DFT (r2SCAN) run on Ba3(BO3)(PO4) [P63mc] (remark: has imaginary modes) finished: most negative vibrational frequency of the lattice = -29 cm-1, maximum phonon frequency = 1256 cm-1, highest longitudinal-optic mode frequency at the Brillouin zone centre = 1256 cm-1
DFT (r2SCAN) run on CaV2O6 [C222] (remark: has imaginary modes) finished: most negative vibrational frequency of the lattice = -17 cm-1, maximum phonon frequency = 1040 cm-1, highest longitudinal-optic mode frequency at the Brillouin zone centre = 1040 cm-1
DFT (r2SCAN) run on NH4La(SO4)2 [P21/m] (remark: has imaginary modes) finished: most negative vibrational frequency of the lattice = -106 cm-1, maximum phonon frequency = 3469 cm-1, highest longitudinal-optic mode frequency at the Brillouin zone centre = 3469 cm-1
DFT (r2SCAN) run on K3ScV2O8 [P-3m1] (remark: has imaginary modes) finished: most negative vibrational frequency of the lattice = -37 cm-1, maximum phonon frequency = 1011 cm-1, highest longitudinal-optic mode frequency at the Brillouin zone centre = 1011 cm-1
DFT (r2SCAN) run on ilmenite-type AgSbO3 (remark: has imaginary modes) finished: most negative vibrational frequency of the lattice = -18 cm-1, maximum phonon frequency = 657 cm-1, highest longitudinal-optic mode frequency at the Brillouin zone centre = 652 cm-1
DFT (r2SCAN) run on AgP3O8 [C2/m] (remark: has imaginary modes) finished: most negative vibrational frequency of the lattice = -91 cm-1, maximum phonon frequency = 1310 cm-1, highest longitudinal-optic mode frequency at the Brillouin zone centre = 1309 cm-1
r²SCAN+rVV10 run on Ca4Sb2S [I-42d] (remark: has imaginary modes) finished: most negative vibrational frequency of the lattice = -16 cm-1, maximum phonon frequency = 257 cm-1, highest longitudinal-optic mode frequency at the Brillouin zone centre = 257 cm-1
DFT (r2SCAN) run on langasite-type La3Ga5GeO14 (remark: has imaginary modes) finished: most negative vibrational frequency of the lattice = -27 cm-1, maximum phonon frequency = 772 cm-1